DFT results

PET-OMat-S (machine-learned potential) run on rhombohedral Cr2Te3 (R-3) finished: unit-cell volume (hexagonal axes, 30 atoms) = 760.2 Å³, volume per atom = 25.34 Å³